Computed values

Q: What does r²SCAN+rVV10 give for Va(I)^{0} in CaMgBiI (space group #166)?
A: The change of the net moment by a vacancy is 1 μB.

Task: estimate the DFT-HSE06 result for Cu(C3H4O3N)2·2H2O (space group #2).
Answer: calculated least direct gap 4.30 eV

Q: What does DFT-r2SCAN give for AuSnO3 (space group #65)?
A: The magnetic moment is 0.00 μB/atom.

Task: estimate the r²SCAN+rVV10 result for Sn3S2Cl2 (space group #12).
Answer: energy above hull 55 meV/atom, cohesive energy 3.50 eV/atom, density 4.34 g/cm³ and formation energy with spin-orbit coupling -0.754 eV/atom

Q: What does HSE06 with spin–orbit coupling give for BeSiAsP (space group #9)?
A: The undoped conductivity over relaxation time (best conducting, 900 K) is 0.00042 ×10¹⁸ per Ω m s, the undoped conductivity over relaxation time (second, 900 K) is 0.00036 ×10¹⁸ per Ω m s and the undoped conductivity over relaxation time (third, 900 K) is 0.00030 ×10¹⁸ per Ω m s.

Task: estimate the DFT-r2SCAN result for Y3Cu4Ge2Si2 (space group Immm).
Answer: states at the Fermi level per eV per atom of its element (Y 4d) 0.33, states at the Fermi level per eV per atom of its element (Cu 3d) 0.083, states at the Fermi level per eV per atom of its element (Ge 4s) 0.015, states at the Fermi level per eV per atom of its element (Ge 4p) 0.25 and states at the Fermi level per eV per atom of its element (Si 3p) 0.10

Task: estimate the DFT-r2SCAN result for Y2S2Se (space group #71).
Answer: lowest optical phonon at the zone centre (negative if imaginary) 65.13 cm⁻¹, mean lattice thermal conductivity at 300 K 8.391 W/(m K) and mean lattice thermal conductivity at 300 K with a single isotope of each element 8.482 W/(m K)

Task: estimate the DFT-HSE06 result for Mg2ZrN2 (space group P-3m1) (-3% uniaxial strain along [0001], other dimensions held).
Answer: lowest optical phonon at the zone centre (negative if imaginary) 172.6 cm⁻¹

Q: What does DFT-HSE06 give for H(i)^{0} in Ra2MnF6 (space group #164) (27-atom cell, from the pure elements) (remark: doubtful: it includes the strain energy of another functional's geometry)?
A: The formation energy is 2.83 eV.

Task: estimate the r²SCAN+U shifted to the HSE06 gap result for LuMn2O5 (space group #55).
Answer: refractive index at long wavelengths 2.28, electronic permittivity 5.21, refractive index at 589 nm 2.38, birefringence at long wavelengths 0.176, birefringence at 589 nm 0.192 and Abbe number 17

Q: What does r²SCAN+DMFT at 600 K with a fixed double counting, paramagnetic give for Fe14CoSi (space group #65)?
A: The paramagnet's gap by DMFT is 0.0 eV, the largest instantaneous local moment along one axis by DMFT is 2.42 μB and the paramagnet's largest lasting local moment along one axis by DMFT is 1.94 μB.

Q: What does r²SCAN+rVV10 give for HfTiSe3 (space group #11)?
A: The calculated band gap is 0.00 eV.

Q: What does r²SCAN+rVV10 give for a-Si0.94Al0.06O1.97 (remark: a learned potential made the glass; the cells have voids)?
A: The electronic dielectric constant is 2.14 and the static dielectric constant is 3.89.

Q: What does r²SCAN and HSE06 give for Dy3BeCrS7 (space group #173) (remark: signs depend on the cell's orientation)?
A: The piezoelectric stress coefficient (e14) is -0.05 C/m², the piezoelectric stress coefficient (e15) is 0.27 C/m², the piezoelectric stress coefficient (e31) is -0.04 C/m² and the piezoelectric stress coefficient (e33) is -0.72 C/m².

Q: What does DFT-r2SCAN give for ZrMn4Al (space group #216)?
A: The mean Bader basin volume (Zr) is 14.8 Å³, the mean Bader basin volume (Mn) is 14.9 Å³ and the mean Bader basin volume (Al) is 14.7 Å³.

Q: What does rev-vdW-DF2 give for Au2As2SeS (space group #7)?
A: The calculated smallest direct gap is 0.517 eV.